DFT results

r2SCAN+U gives 2H-strontium cobaltite a magnetic moment per formula unit of 1.0 μB.